Simulation summary

r²SCAN+rVV10 predicts that K2 Pt1 (space group I4/mcm, tetragonal) has a volume of 31 Å³/atom.
DD-RSH-CAM with spin-orbit coupling gives 6R-PbI$_{2}$ a calculated band gap of 2.6 eV. Experimentally, PbI2 (P-3m1) has a band gap of 2.32 eV (298 K, direct).
r2SCAN predicts that Cu1 Fe3 O6 (space group Cm, monoclinic) has a volume of 11 Å³/atom.
r2SCAN predicts that B5 C1 N1 (space group C2, monoclinic) has a formation energy of -0.3 eV/atom.
revPBE predicts that SnSiGe2 (space group P-4m2) (remark: doubtful: it includes the strain energy of another functional's geometry) has an energy of mixing from SiGe and SnGe in the F-43m structure of 47.84 meV/atom.
r²SCAN+rVV10 gives Al2 Cl7 Cu1 (space group P$\bar{4}$2$_{1}$m, tetragonal) a density of 2.19 g/cm³, an energy above competing phases of 63 meV/atom and a cohesive energy of 3.63 eV/atom.
r²SCAN+U+rVV10 predicts that Co1 I4 Rb2 (space group P2$_{1}$/m, monoclinic) has a calculated least direct gap of 2.44 eV.
r²SCAN+rVV10 predicts that F6 K2 Ni1 (space group Fm$\bar{3}$m, cubic) has a static dielectric constant of 4.